Calculated properties

Q: What does r²SCAN give for MnCuAl2 [P4/mmm]?
A: The avg. Bader charge (Mn) is -0.58 e, the avg. Bader charge (Cu) is -1.25 e and the avg. Bader charge (Al) is 0.91 e.

Q: What does r²SCAN give for olivine-type GeHoNaO4?
A: The square root of the per-axis mean-square displacement (MSD) of Na at 0 K is 0.064 Å, the square root of the per-axis mean-square displacement (MSD) of Ho at 0 K is 0.031 Å, the square root of the per-axis mean-square displacement (MSD) of Ge at 0 K is 0.036 Å and the square root of the per-axis mean-square displacement (MSD) of O at 0 K is 0.057 Å.

Task: estimate the r²SCAN result for rhombohedral HfN7Zr6 [R-3m] (at p = 9 GPa).
Answer: (V − V0)/V0 -3.118 %

Q: What does r²SCAN give for trigonal As2BIn2N [P3m1]?
A: The cell volume per atom is 19 A^3/atom.

Task: estimate the a fit to the RPA's screening (on r2SCAN's bands) result for ZnBe3P2N6 [P1].
Answer: range-separation parameter of the model dielectric function 1.50 Å⁻¹

Task: estimate the r2SCAN+rVV10 result for non-crystalline Ti0.75Bi0.25O1.875 (remark: a learned potential made the glass).
Answer: harmonic specific heat at 100 K 0.186 J g⁻¹ K⁻¹, harmonic specific heat at 150 K 0.284 J g⁻¹ K⁻¹, harmonic specific heat at 200 K 0.360 J g⁻¹ K⁻¹, harmonic specific heat at 250 K 0.417 J g⁻¹ K⁻¹, harmonic specific heat at 300 K 0.459 J g⁻¹ K⁻¹ and harmonic specific heat at 400 K 0.512 J g⁻¹ K⁻¹

Task: estimate the r2SCAN+rVV10 result for monoclinic IrNb2S6 [C2/m].
Answer: nearest-neighbour Ir–S distance 2.32 Å and nearest-neighbour Nb–S distance 2.47 Å

Task: estimate the HSE06+SOC result for tetragonal As2BaGe2 [P42mc].
Answer: intrinsic a-axis thermopower at 600 K -89 μV K⁻¹, intrinsic a-axis thermopower at 900 K -68 μV K⁻¹, undoped c-axis Seebeck coefficient at 600 K 210 μV K⁻¹ and undoped c-axis Seebeck coefficient at 900 K 188 μV K⁻¹